First-principles data

| Compound | Space group | Case | Functional | Result |
|---|---|---|---|---|
| Ba$_2$MgB$_2$S$_6$ | #12 | (20$\bar{1}$) facet, outermost layer S, subsurface B | r2SCAN | filled surface-state position with respect to the VB maximum 0.33 eV; tensile surface stress τ averaged over in-plane directions 0.6 N/m |
| Sr$_6$GaRu$_2$O$_{12}$ | #12 | - | r2SCAN | mass per unit volume 5.72 g/cm^3 |
| HgP$_2$ | #96 | (100) facet, 7.9 Å thick film | HSEsol | E$_{vac}$ − E$_{CBM}$ 4.71 eV |
| Ca$_6$Sn$_2$Ge | #189 | 300 K | r2SCAN | lattice thermal conductivity (κ$_l$) along [100] 1.3 W/m-K; κ$_{lat}$ (b axis) 1.3 W/m-K; κ$_L$ along c 1.5 W/m-K |